* Sr2Au2BiP (space group P-6m2, no. 187): r²SCAN+rVV10 E_hull 84 meV per atom, cohesive energy 3.79 eV/atom, DOS(EF) 0.05 per eV per atom, bare Sommerfeld coefficient 0.66 mJ/(mol K²), ρ 8.52 g cm⁻³, formation energy with SOC -0.842 eV/atom
* LiNi2Ge (space group Immm, no. 71): PBEsol+DMFT coefficient of the T-linear term in the electronic heat capacity 6.860 mJ/(mol K²)
* Mn3Ir(111) surface (space group Pm-3m, no. 221), 4.1 Å thick film: PBEsol+DMFT coefficient of the T-linear term in the electronic heat capacity 17.140 mJ/(mol K²)
* MnGaSn (space group I4/mmm): r2SCAN vibrational contribution to the entropy at 50 K 13.5 J/(mol K), vibrational contribution to the entropy at 100 K 42.6 J/(mol K), vibrational contribution to the entropy at 200 K 86.1 J/(mol K), vibrational contribution to the entropy at 298 K 114.3 J/(mol K), vibrational contribution to the entropy at 600 K 165.3 J/(mol K), vibrational contribution to the entropy at 1000 K 203.4 J/(mol K)